| Compound | Space group | Functional | Result |
|---|---|---|---|
| Sr$_{6}$NiRh | No. 12 | r2SCAN+rVV10 | net magnetization 0.003 T; P(E$_{F}$) -1 % |
| Y$_{3}$Al$_{4}$ | No. 71 | DFT-r2SCAN | net magnetization 0.071 T; P(E$_{F}$) 22 % |
| Ba2CeRhO6 | Fm-3m | DFT-r2SCAN | net magnetization 0.078 T; P(E$_{F}$) -100 % |
| KMn(SO$_{4}$)$_{2}$ | No. 2 | r2SCAN+U | net magnetization 0.28 T |
| YHg2 | P6/mmm | DFT-r2SCAN | net magnetization 0.040 T; P(E$_{F}$) 31 % |
| Co$_{7}$B$_{3}$ | No. 186 | DFT-r2SCAN | net magnetization 1.24 T; P(E$_{F}$) -46 % |
| VMnAs$_{2}$ | No. 58 | DFT-r2SCAN | net magnetization 0.95 T; P(E$_{F}$) 22 % |
| TaCoAl | P-62m | DFT-r2SCAN | net magnetization 0.27 T; P(E$_{F}$) 68 % |
| Y8Ge5As | I-4 | DFT-r2SCAN | net magnetization 0.016 T; P(E$_{F}$) 25 % |
| CsNiInCl$_{6}$ | No. 149 | r2SCAN+U+rVV10 | net magnetization 0.085 T |
| C$_{14}$H$_{20}$CoN$_{8}$O$_{8}$ | No. 2 | r2SCAN+rVV10 | net magnetization 0.076 T |
| Li3Ni3FeO8 | P-1 | r2SCAN+U | net magnetization 0.43 T |